Calculated properties

Within r²SCAN, amorphous Ti43Zr30Si27 (remark: a learned potential made the glass) is found to have a DOS at E_F of 0.92 per eV per atom and an unrenormalised electronic heat capacity coefficient of 2.6 ×10⁻⁴ k_B/K per atom. melt-quenched amorphous Zr₇₉Si₈B₁₃ (at.%) was studied in r²SCAN (remark: a learned potential made the glass), where its DOS at E_F equals 0.89 per eV per atom and its unrenormalised electronic heat capacity coefficient equals 2.5 ×10⁻⁴ k_B/K per atom.